First-principles data

formula, symmetry, functional, remark, net moment [μB/formula unit]
cubic TbPd4In3, Im-3m, PBE, 4f moments left out, 0.00
monoclinic Ag2CrF7, C2/c, r2SCAN+U, -, 1.0
monoclinic MgAl2Te4, Pc, r2SCAN+rVV10, -, 0.00
SnSiO4, I41/amd, PBE, -, 0.00
cubic Tl3TaTe4, I-43m, r2SCAN+rVV10, -, 0.00
tetragonal CdCoO2, P4/mmm, vdW-DF2, another spin order may be lower, 2.96
tetragonal PdPtNi6, P4/mmm, r2SCAN, -, 5.45
monoclinic LiGaF4, P2/c, r2SCAN, -, 0.00